Computed values

Q: What does DFT-HSE06 give for Al3AsPSb (No. 8)?
A: The unit cell volume (12 atoms) is 287.4 Å³.

Q: What does PET-OMat-S (machine-learned potential) give for zircon-type LuPO4 (I41/amd)?
A: The unit cell volume (24 atoms) is 278.0 Å³.

Task: estimate the rVV10 result for hexagonal Ge2Bi2Te5 (P-3m1).
Answer: unit-cell volume (Z = 1) 293.3 Å³

Q: What does DFT-r2SCAN give for RbMnH4 (C2/m)?
A: The unit cell volume is 335.5 Å³ and the number of atoms in the cell is 24.

Task: estimate the r2SCAN+rVV10 result for Ba4Pt2Se (R-3m).
Answer: unit cell volume (hexagonal axes) 807.5 Å³, number of atoms in the cell 21 and volume per atom 38.45 Å³

Task: estimate the r2SCAN+D3(BJ) result for CuSrZn (No. 189).
Answer: volume of the conventional unit cell 194.4 Å³ and number of atoms in the cell 9

Q: What does DFT-PBEsol give for CuNi (No. 187)?
A: The unit cell volume is 21.59 Å³ and the number of formula units Z is 1.

Q: What does DFT-PBE give for CaHfO6PbSn (No. 25)?
A: The unit cell volume (10 atoms) is 140.8 Å³.